[HSE06] MgNiRhO4 (space group Imma): maximum absolute local magnetic moment on Ni (atomic-sphere integration) = 1.63 Bohr magnetons, maximum absolute local magnetic moment on Rh (atomic-sphere integration) = 0.53 Bohr magnetons
[HSE06] triclinic Ba₆Cu₁₁F₃₄ (space group P1̄, No. 2): maximum absolute local magnetic moment on Cu (atomic-sphere integration) = 0.82 Bohr magnetons